## AgMgGaTe3 in Cm
r²SCAN+rVV10 results
unit-cell volume (Z = 2): 376.4 Å³
volume per atom: 31.37 Å³

## Ta2In in I4/mmm
HSE06 results
unit-cell volume: 114.8 Å³
number of atoms in the cell: 6
volume per atom: 19.14 Å³

## bismuth thiochloride in P21/m
optB86b-vdW results
unit-cell volume: 169.7 Å³
number of atoms in the cell: 6

## OsSi in Pm-3m
LDA results
unit-cell volume (Z = 1): 25.21 Å³

## NbAlF5 in C2/m
BLYP results
unit-cell volume: 194.9 Å³
number of atoms in the cell: 14

## MgZrRuZn in F-43m
PBEsol results
unit-cell volume: 262.5 Å³
number of atoms in the cell: 16
volume per atom: 16.40 Å³

## Ca4Cu3NiSi8 in C2/m
PET-OMat-S (machine-learned potential) results
unit-cell volume (32 atoms): 584.8 Å³
volume per atom: 18.27 Å³

## calcium tetrafluoroberyllate in I41/a
PET-OMat-S (machine-learned potential) results
unit-cell volume: 271.4 Å³
number of atoms in the cell: 24

## Al4PAs3 in P-4m2
AM05 results
unit-cell volume: 178.2 Å³
number of atoms in the cell: 8

## Hf4CNS2 in P-3m1
MACE-MPA-0 (machine-learned potential) results
unit-cell volume: 117.7 Å³
number of formula units Z: 1
volume per atom: 14.71 Å³

## LaTiAu2Zn in I-4m2
r2SCAN results
unit-cell volume: 211.7 Å³
number of atoms in the cell: 10
volume per atom: 21.17 Å³

## PbAu2S2 in P41212
r²SCAN+rVV10 results
unit-cell volume: 476.8 Å³
number of formula units Z: 4

## eta-trimanganese dinitride
r²SCAN+rVV10 results
unit-cell volume: 104.6 Å³
number of formula units Z: 2

## Ti2V2CN3 in Cmmm
PBEsol results
unit-cell volume (Z = 2): 144.8 Å³

## La2YSi2 in P4/mbm
r2SCAN results
unit-cell volume (10 atoms): 276.2 Å³
volume per atom: 27.62 Å³

## Sc3BiO7 in Cmcm
PBEsol results
unit-cell volume (Z = 4): 526.0 Å³
volume per atom: 11.95 Å³

## Ti3Fe20B6 in Fm-3m
r2SCAN results
unit-cell volume: 1235 Å³
number of formula units Z: 4
volume per atom: 10.65 Å³

## double perovskite Cs2AgAuCl6 in I4/mmm
PBEsol results
unit-cell volume (20 atoms): 568.6 Å³
volume per atom: 28.43 Å³

## chalcopyrite magnesium silicon arsenide in I-42d
CHGNet 0.3.0 (machine-learned potential) results
unit-cell volume (16 atoms): 380.5 Å³

## Cd3SSe2 in P3m1
Stillinger-Weber (force field) results
unit-cell volume: 160.2 Å³
number of formula units Z: 1
volume per atom: 26.71 Å³

## Au7Ag2In2 in C2/m
PET-OMAD-S (machine-learned potential) results
unit-cell volume (Z = 2): 410.2 Å³
volume per atom: 18.64 Å³

## Y3SbO7 in P-1
r2SCAN results
unit-cell volume: 291.5 Å³
number of atoms in the cell: 22

## YScP in I4/mmm
BEEF-vdW results
unit-cell volume (12 atoms): 250.0 Å³
volume per atom: 20.83 Å³

## rhombohedral caesium germanium chloride in R3m
r²SCAN+rVV10 results
unit-cell volume (hexagonal axes, 15 atoms): 461.4 Å³

## HfScTi2P2 in P4mm
GAM results
unit-cell volume (Z = 1): 93.60 Å³

## SrTaNbO4 in Pmc21
r2SCAN results
unit-cell volume: 187.9 Å³
number of formula units Z: 2

## W4PCl in P4mm
rev-vdW-DF2 results
unit-cell volume (Z = 1): 103.0 Å³

## RhCu3 in Pmm2
PET-MAD-S 1.6 (machine-learned potential) results
unit-cell volume: 48.82 Å³
number of formula units Z: 1

## ZnBeO2 in Pna21
HSE06 results
unit-cell volume (16 atoms): 144.3 Å³

## Rb4SnO4 in P-1
HSE06 results
unit-cell volume (18 atoms): 412.4 Å³
volume per atom: 22.91 Å³

## Rb2Mg5Ga3 in I4/mmm
r2SCAN results
unit-cell volume (20 atoms): 550.8 Å³
volume per atom: 27.54 Å³

## ordered PbTe0.5S0.5 in R-3m
PBE results
unit-cell volume (hexagonal axes, 12 atoms): 375.2 Å³